Calculated properties

crystal; symmetry; functional; result
C8H10K4O13; C2; r²SCAN+rVV10 shifted to the HSE06 gap; "n(589 nm, E ⊥ ab) 1.54; RI at 589 nm (along a) 1.57; RI at 589 nm (along b) 1.60"
SrN2; P42/mnm; r²SCAN shifted to the HSE06 gap; "no(589 nm) 4.19; refractive index for 589 nm light polarised parallel to the c-axis 3.16"
Ca2HgAs2; Cmc21; r²SCAN+rVV10 shifted to the HSE06 gap; "RI at 589 nm (along a) 4.08; RI at 589 nm (along b) 4.00; refractive index for 589 nm light polarised parallel to the c-axis 3.76"
RbNd2CuSeS3; Cmcm; r²SCAN+rVV10 shifted to the HSE06 gap; "RI at 589 nm (along a) 2.60; RI at 589 nm (along b) 2.49; refractive index for 589 nm light polarised parallel to the c-axis 2.75"
gold indium oxide (AuInO2); P6_3/mmc; r²SCAN shifted to the HSE06 gap; "no(589 nm) 2.48; refractive index for 589 nm light polarised parallel to the c-axis 2.23"
potassium lanthanum yttrium telluride (K2LaYTe4); P2/m; r²SCAN+rVV10 shifted to the HSE06 gap; "n(589 nm, E ⊥ ab) 2.57; RI at 589 nm (along b) 2.85; RI at 589 nm (along a) 2.86"
C13H14CuN2O6; P-1; r²SCAN+rVV10 shifted to the HSE06 gap; "refractive index at 589 nm at 55° to the c axis 1.55; refractive index for 589 nm light polarised at an angle of 26° to the b-axis 2.05; refractive index for 589 nm light polarised at an angle of 42° to the a-axis 2.77"
PdCs2I2Br4; I4/mmm; r²SCAN+rVV10 shifted to the HSE06 gap; "no(589 nm) 2.51; refractive index for 589 nm light polarised parallel to the c-axis 1.89"
MnGa2Br4Cl4; C2/m; r²SCAN+U+rVV10 shifted to the HSE06 gap; "RI at 589 nm (along b) 1.77; refractive index for 589 nm light polarised at an angle of 43° to the a-axis 1.87; refractive index at 589 nm at 46° to the c axis 1.90"
tetradymite-type Bi2TeSe2; -; r²SCAN+rVV10 shifted to the HSE06 gap; "no(589 nm) 6.27; refractive index for 589 nm light polarised parallel to the c-axis 5.58"
AgAl2O7B2; C2; r²SCAN shifted to the HSE06 gap; "RI at 589 nm (along a) 1.40; RI at 589 nm (along b) 2.47; n(589 nm, E ⊥ ab) 3.48"
C9H9BrO; P2_1/c; r²SCAN+rVV10 shifted to the HSE06 gap; "refractive index for 589 nm light polarised at an angle of 19° to the a-axis 1.76; RI at 589 nm (along b) 1.78; refractive index at 589 nm at 49° to the c axis 1.86"
C13H12BrN3O4; Cc; r²SCAN+rVV10 shifted to the HSE06 gap; "principal refractive index at 589 nm (axis nearly normal to the ab plane) 1.66; RI at 589 nm (along b) 1.84; refractive index for 589 nm light polarised at an angle of 5° to the a-axis 2.01"
potassium lithium lead fluoride (KLiPbF4); P2_1/m; r²SCAN shifted to the HSE06 gap + spin-orbit coupling; "RI at 589 nm (along b) 1.62; principal refractive index at 589 nm (axis nearly normal to the ab plane) 1.64; refractive index for 589 nm light polarised at an angle of 5° to the a-axis 1.65"
C7H14N4OS; P-1; r²SCAN+rVV10 shifted to the HSE06 gap; "refractive index for 589 nm light polarised at an angle of 36° to the b-axis 1.57; refractive index at 589 nm at 32° to the c axis 1.76; refractive index for 589 nm light polarised at an angle of 56° to the a-axis 2.30"
rubidium strontium tantalum sulfide (RbSrTaS4); P2_1/m; r²SCAN+rVV10 shifted to the HSE06 gap; "principal refractive index at 589 nm (axis nearly normal to the ab plane) 2.19; RI at 589 nm (along b) 2.23; refractive index for 589 nm light polarised at an angle of 4° to the a-axis 2.27"
Rb3Mg2USe6; C2/m; r²SCAN+rVV10 shifted to the HSE06 gap; "n(589 nm, E ⊥ ab) 2.37; refractive index for 589 nm light polarised at an angle of 32° to the a-axis 2.58; refractive index for 589 nm light polarised at an angle of 32° to the b-axis 2.59"
NaZnHSe; R-3m; r²SCAN shifted to the HSE06 gap; "no(589 nm) 2.29; refractive index for 589 nm light polarised parallel to the c-axis 2.10"
Cs2TlHg2F7; I4/mmm; r²SCAN shifted to the HSE06 gap; "no(589 nm) 1.71; refractive index for 589 nm light polarised parallel to the c-axis 1.72"
Ba(OH)2·3H2O; Pnma; r²SCAN+rVV10 shifted to the HSE06 gap; "RI at 589 nm (along a) 1.58; RI at 589 nm (along b) 1.60; refractive index for 589 nm light polarised parallel to the c-axis 1.59"
LuO2H2Br; P2_1/m; r²SCAN+rVV10 shifted to the HSE06 gap; "refractive index n for 589 nm light polarised nearly normal to the b–c plane 1.88; RI at 589 nm (along b) 1.96; refractive index at 589 nm at 6° to the c axis 1.98"
Ra2IBrF2; P4mm; r²SCAN shifted to the HSE06 gap + spin-orbit coupling; "no(589 nm) 1.86; refractive index for 589 nm light polarised parallel to the c-axis 1.85"
Cs3AlO3; P21/c; r²SCAN shifted to the HSE06 gap; "refractive index at 589 nm at 55° to the c axis 1.77; RI at 589 nm (along b) 1.78; refractive index for 589 nm light polarised at an angle of 31° to the a-axis 1.80"
C17H17BrO4; P-1; r²SCAN+rVV10 shifted to the HSE06 gap; "refractive index for 589 nm light polarised at an angle of 47° to the a-axis 1.59; refractive index at 589 nm at 42° to the c axis 1.73; refractive index for 589 nm light polarised at an angle of 34° to the b-axis 1.86"
silver copper vanadium oxide (AgCuVO4); I-4; r²SCAN shifted to the HSE06 gap; "no(589 nm) 2.57; refractive index for 589 nm light polarised parallel to the c-axis 2.45"
CsCuInCl6; C2; r²SCAN+rVV10 shifted to the HSE06 gap; "refractive index for 589 nm light polarised at an angle of 42° to the a-axis 1.65; refractive index at 589 nm at 47° to the c axis 1.74; RI at 589 nm (along b) 1.76"
BiAs3Se6; P21/m; r²SCAN+rVV10 shifted to the HSE06 gap; "refractive index for 589 nm light polarised parallel to the c-axis 4.14; refractive index along a* (λ = 589 nm) 5.27; RI at 589 nm (along b) 5.64"
FrLiZnPo2; I-4m2; r²SCAN+rVV10 shifted to the HSE06 gap; "no(589 nm) 3.01; refractive index for 589 nm light polarised parallel to the c-axis 2.87"
barium praseodymium uranium oxide (Ba2PrUO6); I4/m; r²SCAN+U shifted to the HSE06 gap; "no(589 nm) 2.01; refractive index for 589 nm light polarised parallel to the c-axis 2.05"
MgCN2 (magnesium cyanamide); R-3m; r²SCAN shifted to the HSE06 gap; "no(589 nm) 1.62; refractive index for 589 nm light polarised parallel to the c-axis 2.36"
lithium thallium thulium chloride (Li2TlTmCl6); R-3; r²SCAN+rVV10 shifted to the HSE06 gap; "no(589 nm) 1.75; refractive index for 589 nm light polarised parallel to the c-axis 1.79"
lithium bismuth neptunium selenide (Li3Bi2NpSe6); C2/m; r²SCAN shifted to the HSE06 gap; "n(589 nm, E ⊥ ab) 3.12; RI at 589 nm (along a) 3.22; RI at 589 nm (along b) 3.23"